When Sr3Zn8 (Immm, orthorhombic) is calculated with r²SCAN, the average partial charge on strontium by Bader partitioning is 1.36 e and the average partial charge on zinc by Bader partitioning is -0.51 e.

When C9H20N4 (Cmc2_1, orthorhombic) is calculated with r2SCAN+rVV10, the average partial charge on carbon by Bader partitioning is 0.05 e, the average partial charge on hydrogen by Bader partitioning is 0.07 e and the average partial charge on nitrogen by Bader partitioning is -0.48 e.

We ran r2SCAN+rVV10 on Sr8Bi5Cl (I-4, tetragonal) and found that its average partial charge on strontium by Bader partitioning is 1.37 e, its average partial charge on bismuth by Bader partitioning is -2.00 e and its average partial charge on chlorine by Bader partitioning is -0.96 e.

We ran r2SCAN+rVV10 on LiBaCeSe3 (Cmcm, orthorhombic) and found that its average partial charge on lithium by Bader partitioning is 0.87 e, its average partial charge on barium by Bader partitioning is 1.48 e, its average partial charge on cerium by Bader partitioning is 1.79 e and its average partial charge on selenium by Bader partitioning is -1.38 e.

When Zn2Ge2As3P (C2) is calculated with r²SCAN, the average partial charge on zinc by Bader partitioning is 0.60 e, the average partial charge on germanium by Bader partitioning is 0.58 e, the average partial charge on arsenic by Bader partitioning is -0.55 e and the average partial charge on phosphorus by Bader partitioning is -0.71 e.

We ran r²SCAN on RhSi3P2 (P1) and found that its average partial charge on rhodium by Bader partitioning is -0.75 e, its average partial charge on silicon by Bader partitioning is 1.20 e and its average partial charge on phosphorus by Bader partitioning is -1.42 e.

When LaCo4Ga (P6/mmm, hexagonal) is calculated with r²SCAN, the average partial charge on lanthanum by Bader partitioning is 1.39 e, the average partial charge on cobalt by Bader partitioning is -0.29 e and the average partial charge on gallium by Bader partitioning is -0.23 e.

When RhPtZnIn (Pmmm, orthorhombic) is calculated with r²SCAN, the average partial charge on rhodium by Bader partitioning is -0.49 e, the average partial charge on platinum by Bader partitioning is -0.89 e, the average partial charge on zinc by Bader partitioning is 0.55 e and the average partial charge on indium by Bader partitioning is 0.83 e.

When RuRh4Pd (P4/mmm, tetragonal) is calculated with r²SCAN, the average partial charge on ruthenium by Bader partitioning is 0.17 e, the average partial charge on rhodium by Bader partitioning is -0.03 e and the average partial charge on palladium by Bader partitioning is -0.06 e.

When Y3Rh7Ge4 (C2/m, monoclinic) is calculated with r²SCAN, the average partial charge on yttrium by Bader partitioning is 1.75 e, the average partial charge on rhodium by Bader partitioning is -0.72 e and the average partial charge on germanium by Bader partitioning is -0.06 e.

When Ti2Pd9Pt (P4/mmm, tetragonal) is calculated with r²SCAN, the average partial charge on titanium by Bader partitioning is 1.59 e, the average partial charge on palladium by Bader partitioning is -0.32 e and the average partial charge on platinum by Bader partitioning is -0.31 e.

When Ni3PtO (Pm-3m, cubic) is calculated with r²SCAN, the average partial charge on nickel by Bader partitioning is 0.64 e, the average partial charge on platinum by Bader partitioning is -0.79 e and the average partial charge on oxygen by Bader partitioning is -1.12 e.

We ran r²SCAN on KSrF4 (I4_1/amd, tetragonal) and found that its average partial charge on potassium by Bader partitioning is 0.90 e, its average partial charge on strontium by Bader partitioning is 1.73 e and its average partial charge on fluorine by Bader partitioning is -0.66 e.

When CaAl2Se4 (Cccm, orthorhombic) is calculated with r2SCAN+rVV10, the average partial charge on calcium by Bader partitioning is 1.56 e, the average partial charge on aluminum by Bader partitioning is 2.23 e and the average partial charge on selenium by Bader partitioning is -1.51 e.

When Ca3CuZn3 (C2/m, monoclinic) is calculated with r²SCAN, the average partial charge on calcium by Bader partitioning is 1.32 e, the average partial charge on copper by Bader partitioning is -0.84 e and the average partial charge on zinc by Bader partitioning is -1.04 e.

We ran r²SCAN on Na3U2TaN6 (C2/m, monoclinic) and found that its average partial charge on sodium by Bader partitioning is 0.85 e, its average partial charge on uranium by Bader partitioning is 2.36 e, its average partial charge on tantalum by Bader partitioning is 2.55 e and its average partial charge on nitrogen by Bader partitioning is -1.63 e.